First-principles data

- zinc tantalum oxide (ZnTa<sub>2</sub>O<sub>6</sub>) [Pbcn], Ta self-interstitial (Ta<sub>i</sub>): DD-RSH-CAM (remark: further charges may be stable) (0/−) acceptor level above the valence band 5.14 eV, (0/−) acceptor level below the conduction band 0.61 eV
- MgO [Fm-3m], F on O's site next to Ti on Mg's site: hybrid DFT (HSE06) (remark: at or just beyond a band edge in HSE06) (0/−) acceptor level above the valence band 6.83 eV, (0/−) acceptor level below the conduction band -0.28 eV
- monoclinic ZrO2 [P21/c], Al on Zr's site next to Mg on Zr's site: DFT (r2SCAN) (remark: the host may rearrange around Al_Zr–Mg_Zr(-1)) (−/3−) transition level above the valence band 1.16 eV
- AgZnPO<sub>4</sub> [P2<sub>1</sub>], Mn on the Zn site (Mn<sub>Zn</sub>), Wyckoff site 2a, x = 0.06, y = 0.69, z = 0.67: r2SCAN with HSE06 band edges (remark: further charges may be stable) (+/0) donor level above the valence band 1.16 eV, (+/0) donor level below the conduction band 2.74 eV
- Cu2GaAlSe4 [I-42m], Se vacancy: r2SCAN with HSE06 band edges (2+/0) transition level above the valence band 0.24 eV, (2+/0) transition level below the conduction band 1.13 eV
- ordered AgGaTe<sub>0.5</sub>S<sub>1.5</sub> [C2], Co on the Ga site (Co<sub>Ga</sub>): hybrid DFT (HSE06) (0/−) acceptor level above the valence band 0.26 eV, (0/−) acceptor level below the conduction band 1.66 eV
- yttrium copper selenide (YCuSe<sub>2</sub>) [P2/m], interstitial H (H<sub>i</sub>): DD-RSH-CAM (+/−) transition level above the valence band 1.08 eV, (+/−) transition level below the conduction band 0.80 eV
- MgCdSn2As4 [I-4], O on As's site: r2SCAN+rVV10 with HSE06 band edges (+/−) transition level above the valence band 0.61 eV, (+/−) transition level below the conduction band 0.23 eV
- 2H-WSe<sub>2</sub>, Mg on the W site (Mg<sub>W</sub>): DD-RSH-CAM (remark: further charges may be stable) (0/−) acceptor level above the valence band 0.35 eV, (0/−) acceptor level below the conduction band 1.17 eV, (−/2−) double acceptor level above the valence band 1.18 eV, (−/2−) double acceptor level below the conduction band 0.34 eV
- Ga<sub>7</sub>BN<sub>8</sub> [Cm], N-site vacancy (V<sub>N</sub>), 4b site (0.08, 0.28, 0.53): r2SCAN with HSE06 band edges (remark: further charges may be stable) (2+/+) double donor level above the valence band 0.28 eV, (2+/+) double donor level below the conduction band 3.12 eV
- cubic Sc<sub>2</sub>O<sub>3</sub>, vacancy-vacancy pair (V<sub>O</sub>–V<sub>O</sub>): PBE0 (4+/3+) transition level above the valence band 3.37 eV, (3+/2+) triple donor level above the valence band 3.54 eV, (2+/+) double donor level above the valence band 4.15 eV, (+/0) donor level above the valence band 4.79 eV, (0/−) acceptor level above the valence band 5.65 eV
- Ca<sub>4</sub>Si<sub>2</sub>O<sub>7</sub>F<sub>2</sub> [P2<sub>1</sub>/c], Ca-site vacancy (V<sub>Ca</sub>), 4e site (0.33, 0.14, 0.92): hybrid DFT (HSE06) (0/−) acceptor level above the valence band 0.97 eV, (0/−) acceptor level below the conduction band 5.48 eV, (−/2−) double acceptor level above the valence band 1.39 eV, (−/2−) double acceptor level below the conduction band 5.06 eV
- barium magnesium arsenide (BaMg<sub>5</sub>As<sub>4</sub>) [P-3m1], Mg self-interstitial (Mg<sub>i</sub>): hybrid DFT (HSE06) (remark: further charges may be stable) (2+/+) double donor level above the valence band 1.32 eV, (2+/+) double donor level below the conduction band 0.06 eV, (+/0) donor level above the valence band 1.37 eV, (+/0) donor level below the conduction band 0.02 eV
- o-HfO<sub>2</sub> [Pca2<sub>1</sub>], Sc-La pair (Sc<sub>Hf</sub>–La<sub>Hf</sub>): hybrid DFT (HSE06) (remark: the host may rearrange around La_Hf–Sc_Hf(+2); the host may rearrange around La_Hf–Sc_Hf(+1)) (2+/+) double donor level above the valence band 0.41 eV, (2+/+) double donor level below the conduction band 5.67 eV
- strontium zirconium oxide (Sr<sub>2</sub>ZrO<sub>4</sub>) [Pbam], Zr self-interstitial (Zr<sub>i</sub>): DD-RSH-CAM (remark: further charges may be stable) (3+/2+) triple donor level above the valence band 4.19 eV, (3+/2+) triple donor level below the conduction band 2.36 eV, (2+/+) double donor level above the valence band 4.86 eV, (2+/+) double donor level below the conduction band 1.69 eV
- zirconium tin sulfide (ZrSnS<sub>3</sub>) [Pnma], In on the Sn site (In<sub>Sn</sub>): r2SCAN+rVV10 with HSE06 band edges (+/0) donor level above the valence band 0.60 eV, (+/0) donor level below the conduction band 0.92 eV, (0/−) acceptor level above the valence band 0.75 eV, (0/−) acceptor level below the conduction band 0.78 eV